First-principles data

crystal & space group & theory & photon-energy span of the optically clear window above the lowest-lying plasmon mode [eV] & hyperbolic window width ΔE [eV] & chroma & lightness in CIE L*a*b* colour space & red–green coordinate a* & b* value \\
\hline
Tm3InN & Pm-3m & r2SCAN+rVV10 & 0.42 & 0.00 & 4 & 77.7 & -1 & 4 \\